formula; symmetry; theory; remark; result
CsB4O6; Pbam; r2SCAN; -; conventional cell volume (Z = 4) 673.6 Å³
magnesium mercury tin phosphide (MgHgSn2P4); I-4; PBEsol; -; "volume of the unit cell 398.4 Å³; number of atoms in the cell 16"
CdCs2GeS4; I-4; LDA; -; "unit cell volume 452.2 Å³; number of formula units Z 2; volume per atom 28.26 Å³"
hafnium zirconium niobium selenide (HfZr2NbSe8); P2/m; rev-vdW-DF2; -; unit cell volume (12 atoms) 288.5 Å³
LuLiSTe; P3m1; r2SCAN; -; "unit-cell volume (Z = 1) 102.2 Å³; volume per atom 25.56 Å³"
TaZn2; Fd-3m; r2SCAN; -; cell volume (Z = 8) 349.2 Å³
SbBiTe3; C2/m; r2SCAN+D3(BJ); -; volume of the conventional unit cell (20 atoms) 683.4 Å³
A15 GaNb3; Pm-3n; PBE; -; "conventional cell volume (Z = 2) 138.6 Å³; volume per atom 17.32 Å³"
hcp Li; P63/mmc; r2SCAN; -; "unit cell volume 42.23 Å³; number of atoms in the cell 2"
ZrHfAsP; P-6m2; PBEsol; -; "conventional cell volume 148.5 Å³; number of formula units Z 2"
strontium magnesium phosphide (SrMg2P2); P-3m1; PET-MAD-S 1.6 (machine-learned potential); -; "unit cell volume 116.1 Å³; number of atoms in the cell 5"
yttrium scandium indium nitride (Y6ScInN8); C2/m; SevenNet-l3i5 (machine-learned potential); -; "cell volume 454.8 Å³; number of formula units Z 2"
Cs2PdPt2Se4; Fmmm; PBEsol; -; "unit-cell volume 1030 Å³; number of atoms in the cell 36; volume per atom 28.60 Å³"
YAgSeTe; C2/m; r2SCAN; -; "volume of the unit cell 437.2 Å³; number of atoms in the cell 16"
Al4GaAs4Sb; Imm2; PET-MAD-S 1.6+D3(BJ) (machine-learned potential); -; "cell volume 475.7 Å³; number of formula units Z 2"
yttrium manganese oxide (Y2Mn6O9); C2/m; r2SCAN+U; -; "unit cell volume 418.2 Å³; number of formula units Z 2"
V4C2InSn; P-6m2; HSE06; -; unit-cell volume (Z = 1) 104.2 Å³
La3P2S; Immm; MACE-MPA-0 (machine-learned potential); -; unit-cell volume (12 atoms) 324.0 Å³
TiAg intermetallic; P4/nmm; PET-OMat-S (machine-learned potential); -; "unit cell volume 68.75 Å³; number of formula units Z 2"
YCu3Cr4O12; Im-3; r2SCAN; -; unit cell volume (Z = 2) 380.0 Å³
barium manganese oxide (BaMn5O7); P63mc; PBE+U; -; unit cell volume (Z = 2) 365.6 Å³
orthorhombic Ni4B3; -; HSE06+D3; -; "unit-cell volume 220.6 Å³; number of formula units Z 4"
magnesium manganese nickel boride (MgMn2NiB2); P6422; PBE; -; "volume of the conventional unit cell (Z = 3) 194.2 Å³; volume per atom 10.79 Å³"
Gd3SbO3; C2/m; r2SCAN; not the ground state; volume of the conventional unit cell (Z = 4) 540.4 Å³